crystal & space group & method & unit cell volume [Å³] & number of atoms in the cell \\
\hline
Ge2SnS3 & P-3m1 & PET-MAD-S 1.6 (machine-learned potential) & 128.9 & 6 \\